- CaGe3Se4 (space group R3m): HSEsol unit cell volume (hexagonal axes) 566.4 Å³, number of formula units Z 3
- B2 ZrPd (space group Pm-3m, No. 221): DFT (LDA) unit cell volume 35.25 Å³, number of formula units Z 1, volume per atom 17.62 Å³
- Y3Ge7 (space group Cmmm, No. 65): DFT-r2SCAN unit cell volume 413.8 Å³, number of atoms in the cell 20, volume per atom 20.69 Å³
- CoIr2Ni3GeSi5 (space group Pmm2, No. 25): DFT-r2SCAN unit cell volume 148.0 Å³, number of atoms in the cell 12
- Sr3CaZr4O12 (space group Pm): rigid-ion Morse (force field) unit cell volume 275.0 Å³, number of atoms in the cell 20, volume per atom 13.75 Å³
- InB3PBi3 (space group Pmm2, No. 25): DFT-PBEsol unit cell volume (8 atoms) 165.9 Å³
- chalcopyrite MgGeAs2: PET-OMat-S+D3(BJ) (machine-learned potential) unit cell volume (16 atoms) 393.2 Å³
- ilmenite-type ZnTiO3: r²SCANh unit cell volume (hexagonal axes) 306.9 Å³, number of atoms in the cell 30
- Ti2Al (space group P-62m, No. 189): HSEsol unit cell volume (Z = 2) 97.27 Å³
- MnCr2SiSe6 (space group R3, No. 146): DFT-HSE06 unit cell volume (hexagonal axes) 615.3 Å³, number of formula units Z 3
- CsSn2Br5 (space group I4/mcm): HSEsol unit cell volume 1082 Å³, number of formula units Z 4, volume per atom 33.81 Å³
- MnTa2O5F2 (space group I-4m2, No. 119): r²SCAN+U unit cell volume 279.8 Å³, number of atoms in the cell 20, volume per atom 13.99 Å³
- BN (space group Fmm2, No. 42): rVV10 unit cell volume (Z = 4) 73.14 Å³, volume per atom 9.142 Å³
- HfTiV2Ge2 (space group Cmmm, No. 65): DFT-r2SCAN unit cell volume (24 atoms) 377.9 Å³, volume per atom 15.74 Å³
- Cr2Te3 (space group R-3): DFT-PBEsol unit cell volume (hexagonal axes) 688.7 Å³, number of formula units Z 6
- Li2HfCl6 (space group R-3, No. 148): rVV10 unit cell volume (hexagonal axes) 602.9 Å³, number of formula units Z 3
- ScAlO3 perovskite: SevenNet-0 (machine-learned potential) unit cell volume (Z = 4) 191.2 Å³, volume per atom 9.558 Å³
- TiAg20Au15 (space group Pmm2, No. 25): DFT-r2SCAN unit cell volume (36 atoms) 625.3 Å³
- FePb2 (space group I4/mcm, No. 140): DFT-PBEsol unit cell volume 256.0 Å³, number of atoms in the cell 12, volume per atom 21.33 Å³
- alpha-MgH2: DFT-PBEsol unit cell volume 60.27 Å³, number of formula units Z 2, volume per atom 10.04 Å³
- Fe2P (space group P-62m, No. 189): HSE06+D3 unit cell volume 107.8 Å³, number of formula units Z 3
- Mo3P (space group I-42m): MACE-MPA-0 (machine-learned potential) unit cell volume (32 atoms) 456.6 Å³
- Cu2SnSb (space group P-6m2, No. 187): AM05 unit cell volume 74.37 Å³, number of atoms in the cell 4
- ZrReS2Te2 (space group P3m1, No. 156): DFT (LDA) unit cell volume 133.9 Å³, number of formula units Z 1
- Na9Fe4Mo5O24(PO4) (space group R3m): r²SCAN+U unit cell volume (hexagonal axes) 1834 Å³, number of formula units Z 3
- RbCuGeF6 (space group P312, No. 149): PET-MAD-S 1.6 (machine-learned potential) unit cell volume (Z = 1) 152.9 Å³
- TiMoN2 (space group P-6m2, No. 187): DFT-r2SCAN unit cell volume (Z = 1) 45.58 Å³, volume per atom 11.40 Å³
- Ti9Mo6N14 (space group P6_3/mcm, No. 193): DFT-r2SCAN unit cell volume (Z = 2) 578.3 Å³
- Nb3C (space group P2_1/m, No. 11): DFT-r2SCAN unit cell volume (Z = 20) 1209 Å³, volume per atom 15.11 Å³
- Tl2ZnSnS4 (space group C2/m, No. 12): MACE-MPA-0 (machine-learned potential) unit cell volume 387.6 Å³, number of formula units Z 2
- Y2Fe2GaGe2Si (space group P1, No. 1): DFT-r2SCAN unit cell volume 284.3 Å³, number of formula units Z 2, volume per atom 17.77 Å³
- MgYPt2 (space group P4/mmm, No. 123): DFT-r2SCAN (remark: doubtful: it relaxed to a cell whose proportions differ from the given one's by over 8%) unit cell volume 73.75 Å³, number of atoms in the cell 4